Calculated properties

MgSnO$_{3}$ in R$\bar{3}$c, no. 167 by G0W0+BSE -> RI at 589 nm (incl. excitons) 2.038